Calculated properties

WRuP [No. 62] / r2SCAN / unit cell volume (Z = 4): 161.2 Å³
Sr₃NiAu [No. 12] / r2SCAN / unit cell volume (Z = 4): 697.0 Å³ / volume per atom: 34.85 Å³
Te₂As₂Se [No. 166] / PBEsol+D3 / unit cell volume (hexagonal axes): 385.6 Å³ / number of atoms in the cell: 15
KCl / HSEsol / unit cell volume: 243.0 Å³ / number of atoms in the cell: 8 / volume per atom: 30.37 Å³
AgGaSe₂ [No. 12] / SG4 / unit cell volume: 155.6 Å³ / number of formula units Z: 2 / volume per atom: 19.45 Å³
CuAl [P6/mmm] / r2SCAN / unit cell volume (Z = 3): 89.28 Å³
Ga3C [R-3m] / r2SCAN / unit cell volume (hexagonal axes): 171.0 Å³ / number of formula units Z: 3 / volume per atom: 14.25 Å³
B2 VRu [Pm-3m] / r2SCAN / unit cell volume (2 atoms): 26.72 Å³
TmRhGa [Pnma] / r2SCAN / unit cell volume: 217.4 Å³ / number of formula units Z: 4 / volume per atom: 18.12 Å³
CsCdCoH₆ [No. 149] / HSE06 / unit cell volume (9 atoms): 125.2 Å³
Ru4IrCoSi2 [P-4m2] / r2SCAN (remark: doubtful) / unit cell volume (8 atoms): 106.4 Å³ / volume per atom: 13.30 Å³
NbTi [No. 221] / MACE-MPA-0 (machine-learned potential) / unit cell volume: 35.20 Å³ / number of atoms in the cell: 2
Bi4MoWO12 [Cm] / PET-OMat-S+D3(BJ) (machine-learned potential) / unit cell volume: 503.2 Å³ / number of formula units Z: 2
Li₂Pb₂O₅ [No. 12] / r2SCAN / unit cell volume (36 atoms): 452.9 Å³ / volume per atom: 12.58 Å³
Li₂GeSe₃ [No. 44] / PBEsol / unit cell volume (Z = 2): 278.1 Å³
Li₂TlAsI₆ [No. 148] / MACE-MPA-0 (machine-learned potential) / unit cell volume (hexagonal axes): 1190 Å³ / number of atoms in the cell: 30
NdAlO₃ [No. 167] / MACE-MPA-0 (machine-learned potential) / unit cell volume (hexagonal axes, 30 atoms): 326.0 Å³
Ag2CuSnS4 [Fmm2] / HSEsol / unit cell volume (32 atoms): 685.8 Å³ / volume per atom: 21.43 Å³
Au₂Pb₅ [No. 166] / r2SCAN / unit cell volume (hexagonal axes): 613.6 Å³ / number of formula units Z: 3
fcc La [Fm-3m] / r2SCAN+SOC / unit cell volume (4 atoms): 148.6 Å³ / volume per atom: 37.15 Å³
chalcopyrite CuGaTe₂ / HSEsol / unit cell volume (16 atoms): 426.6 Å³
TiTaSb [No. 139] / PBEsol / unit cell volume (12 atoms): 227.6 Å³ / volume per atom: 18.97 Å³
Ca₃GeN [No. 221] / r2SCAN / unit cell volume: 110.1 Å³ / number of formula units Z: 1 / volume per atom: 22.01 Å³
Ta4B2O13 [C2] / PBE / unit cell volume (38 atoms): 558.6 Å³